r2SCAN+rVV10 run on SnTl2As2O6 (P-3m1) finished: E_form = -1.4 eV/atom
r2SCAN+rVV10 run on TaMnS4 (P2/m) finished: single-crystal elastic constant C46 = -1.3 GPa
optB88-vdW run on Ta3Rh5 (Cmmm) finished: average DOS within approximately ±0.2 eV of the Fermi level = 0.798 states/eV per atom
r2SCAN run on KRaSiO4H (P21) finished: K-site V_zz = -1.78 ×10²¹ V/m², K-site field-gradient asymmetry parameter = 0.58, magnitude of the K quadrupole coupling constant = 2.59 MHz, maximum potassium nuclear quadrupole resonance (NQR) frequency = 1.37 MHz, Ra-site V_zz = -27.0 ×10²¹ V/m², Ra-site field-gradient asymmetry parameter = 0.28
r2SCAN run on La2SrO4 (I-42d) finished: static ε_r = 34
HSE06 run on TlCs4Cl5 (110) surface (I4), 22.7 Å thick layer finished: mean NN distance = 3.307 angstrom, slab thickness d between the centres of the outermost atoms = 21.42 angstrom, minimum interatomic distance = 3.006 angstrom
r2SCAN with HSE06 band edges run on crystalline HfC on amorphous HfO2 with 2 O/nm² between them (remark: a learned potential made the glass; doubtful) finished: E_F − E_v at the interface = 2.595 eV
r2SCAN+U+rVV10 run on VO2F (P21/c) finished: magnetization M = 0.0 μ_B/atom
r2SCAN+rVV10 with HSE06 band edges run on PdGeSeS2 (C2/m), Al on the Ge site (Al_Ge), at the chemical potential limit most favorable to the defect finished: ΔE_f(q = +1) with the Fermi energy at the VBM = 1.75 eV, ΔE_f(q = 0) with the Fermi energy at the VBM = 1.59 eV, ΔE_f(q = -1) with the Fermi energy at the VBM = 1.73 eV
r2SCAN run on Ba2SnGe2 (Cmmm) finished: E_form = -0.6 eV/atom
r2SCAN with HSE06 band edges run on Mg3N2 (Ia-3), Si on the N site (Si_N), 8a (0, 0, 0) (remark: further charges may be stable) finished: emission linewidth at room temperature for hole capture by the -1 charge state = 0.45 eV
r2SCAN run on ZnAg4 (C2/m) finished: ω_p = 8.38 eV, Fermi-surface rms average of v_F = 13.1 ×10⁵ m/s, bulk resistivity × electron mean free path = 9.41 ×10⁻¹⁶ Ω m², lowest Drude plasma frequency = 8.17 eV, ħω_p (max) = 8.49 eV, product of bulk resistivity and mean free path (ρ_0λ) along the optimal axis = 8.83 ×10⁻¹⁶ Ω m²
r2SCAN with the coupling to phonons run on Hf8C3N2 (C2/m) finished: linear specific heat coefficient at the r2SCAN level = 15.22 mJ/(mol K²)
r2SCAN+rVV10 run on RhSeF (C2/m) finished: Pugh's ratio B/G = 2.08, longitudinal sound velocity = 3.47 km/s, transverse wave speed c_T = 1.88 km/s, v_m = 2.10 km/s, Debye temp. = 244 K, minimum lattice contribution to the thermal conductivity = 0.62 W/(m·K)
r2SCAN run on KCdZn2B2O6F (P-31c) finished: calculated band-gap energy = 3.4 eV
DD-r2SCANH with spin-orbit coupling run on In2Ag2GeS6 (Cc) finished: calculated band-gap energy = 2.4 eV [measured: optical gap = 1.96 eV (single crystal, 300 K)]
LDA run on CO2 (P42/mnm), initial structure: P41212 finished: E_form = -1.4 eV/atom
r2SCAN+rVV10 run on Ba4SbAsBr2 (P2/m) finished: d_NN(Ba–As) = 3.26 angstrom, d_NN(Ba–Sb) = 3.37 angstrom, d_NN(Ba–Br) = 3.47 angstrom
revPBE+D3 run on wurtzite CdSe (P63mc) finished: polycrystalline shear modulus G = 11.7 GPa, polycrystalline elastic modulus E = 32.5 GPa, Poisson's ratio of a randomly oriented polycrystal = 0.393, elastic stiffness coefficient c11 = 66.2 GPa, elastic stiffness coefficient c12 = 45.3 GPa, elastic stiffness coefficient c13 = 38.2 GPa [measured: shear modulus = 15 GPa (polycrystal, 298 K), Young's modulus = 50 GPa, Poisson's ratio = 0.37, C11 = 74.1 GPa, C12 = 45.2 GPa (hexagonal, point group 6mm, single crystal), C13 = 39.3 GPa (hexagonal, single crystal, constant electric field)]
HSE06 run on CsOsO3N (Pnma) finished: calculated band-gap energy = 4.3 eV
r2SCAN run on Hf6N5 (10-1) surface (C2/m) finished: E_vac − E_F = 2.7 eV
r2SCAN+rVV10 run on rock-salt LaTe (111) surface, terminated by La over Te finished: E_vac − E_F = 3.3 eV
r2SCAN run on Al3Ca (100) surface (Cmcm) finished: surface energy per unit area = 0.8 J m⁻²
HSE06 run on GdFeO3-type ZrBaS3, Cl on the S site (Cl_S), Wyckoff site 4c, atomic coordinates 0.5, 0.25, 0.56 finished: E(+1/0) - E_VBM = 1.81 eV, E_CBM - E(+1/0) = 0.00 eV
r2SCAN+rVV10 shifted to the HSE06 gap run on PdHg2TlBr8 (P-1) finished: calculated excess of the optical onset over the energy gap = 0.06 eV, direct absorption onset at α = 10 μm⁻¹ = 0.73 eV, η_max of an ideal 0.5 μm thick solar cell (direct transitions only) = 19.6 %
r2SCAN run on BaAg2O4 (I41/a) finished: average self-force constant of Ag = 374 N/m, average self-force constant of Ba = 99 N/m, average self-force constant of O = 179 N/m
LDA run on SnMoZrS6 (P3m1) finished: average DOS within approximately ±0.2 eV of the Fermi level = 0.242 states/eV per atom
r2SCAN with spin–orbit coupling run on B32 InNa, n-type carriers (remark: The undoped crystal's own electrons and holes change the coefficient by 10 μV/K or more up to 10²¹ per cm³ at 300 K, up to 10²¹ at 600 K and up to 10²¹ at 900 K, and the second set's often at heavier doping and lower temperature too. Those values hang on the overlap, and on giving electrons and holes the same relaxation time. r2SCAN can close a real gap. HSE06 gives these bands no gap) finished: thermopower S with 1e+18 carriers/cm³ at 900 K = -33 μV K⁻¹, thermopower S with 1e+19 carriers/cm³ at 900 K = -33 μV K⁻¹, thermopower S with 1e+20 carriers/cm³ at 900 K = -36 μV K⁻¹, thermopower S with 1e+21 carriers/cm³ at 900 K = -52 μV K⁻¹
r2SCAN with HSE06's shift run on amorphous Si90K10 oxide (remark: a learned potential made the glass) finished: calculated Tauc band gap = 7.43 eV, refractive index (633 nm) = 1.473
PBEsol run on AlFeH6 (R-3) (remark: without LO-TO splitting) finished: highest Γ-point phonon frequency = 1922 cm⁻¹
r2SCAN run on Sc2Sr3O6 (103) surface (I4/mmm), terminated by Sr over 2 O finished: surface energy per unit area = 1.1 J m⁻²
r2SCAN run on RhNaRb2F6 (Fm-3m) finished: electron polaron coupling constant α = 7.89, Fröhlich coupling constant α for holes = 18.4, mean polar LO phonon energy = 32 meV